Computed values

## Mg₁₄InSn (P4/mmm, no. 123)
r²SCAN results
remark: metallic, and in good metals electrons carry most of the heat
K/G: 1.80
longitudinal acoustic velocity: 5.29 km/s
transverse elastic wave velocity vt: 2.99 km/s
average elastic wave velocity vm: 3.32 km/s
T_Debye: 351 K
minimum lattice thermal conductivity κ_min: 0.79 W/mK

## Co2GaGe2 (P-3m1)
PET-OMat-S (machine-learned potential) results
elastic stiffness coefficient c44: 49.79 GPa
ν (Hill average): 0.324
polycrystalline longitudinal sound velocity: 5.091 km/s
S-wave velocity of the polycrystalline material: 2.599 km/s
θD^el: 360.6 K

## Fe₁₁Ti₅O₂₄ (P1, no. 1)
r2SCAN+U results
largest atomic magnetic moment: 3.92 Bohr magnetons
volume magnetization μ0M: 0.56 T
energy advantage of parallel spin alignment over the best alternative arrangement: -91 meV per magnetic atom

## AuSn (Fm-3m, no. 225)
r²SCAN results
interband contribution to ε2 at 0.5 eV: 9.4
interband contribution to ε2 at 0.75 eV: 13
interband contribution to ε2 at 1 eV: 18
interband contribution to ε2 at 1.25 eV: 19
interband contribution to ε2 at 1.5 eV: 19
interband contribution to ε2 at 2 eV: 26

## Ca₄Pd₂N (I4/mmm, no. 139)
r²SCAN results
V/N: 23 Å³/atom

## Zr₂CoNi₃Si₄ (P-4m2, no. 115)
r²SCAN results
E_form: -0.8 eV atom⁻¹

## TiAl(001) (P4/mmm)/PbSe(100) (Fm-3m) interface
r2SCAN+rVV10 results
remark: this method failed a lab check: work of separation
W_sep: 2.86 J/m^2

## Ag2GaAlO4 (I-4)
r²SCAN results
remark: signs depend on the cell's orientation
piezoelectric charge constant (d14): 25.0 pC/N
piezoelectric charge constant (d15): 0.5 pC/N
piezoelectric charge constant (d31): -5.0 pC/N
piezoelectric charge constant (d36): 3.5 pC/N